## glassy In2O3, Ni at an interstitial site, site-averaged
HSE06 results
remark: this method missed its lab check; a learned potential made the glass
vertical charge transition level above the VBM, charge +3 to +2: 2.01 eV
E_CBM − ε_vert(+3→+2): 0.09 eV

## NiPdZnGa (No. 99)
r2SCAN results
ρ × λ (worst axis): 8.45 ×10⁻¹⁶ Ω m²

## Tl2AgVBr6 (No. 2)
r2SCAN+U+rVV10 results
shortest V–Br distance: 2.54 Å
shortest Ag–Br distance: 2.74 Å
shortest Tl–Br distance: 3.32 Å

## Ni3Pd5 (No. 65)
r2SCAN results
energy above hull (E_hull): 50 meV per atom
E_coh: 4.28 eV/atom
D_calc: 10.91 g/cm³